Simulation summary

| Crystal | Symmetry | Method | Distance to the convex hull [meV per atom] | Atomisation energy per atom [eV per atom] | Density of states at the Fermi level [per eV per atom] | Bare Sommerfeld coefficient [mJ/(mol K²)] | ρ_calc [g/cm^3] | DFT+SOC formation energy [eV per atom] |
|---|---|---|---|---|---|---|---|---|
| Ag2IrMg8 | C2/m | r2SCAN | 44 | 2.59 | 0.34 | 8.9 | 4.71 | -0.177 |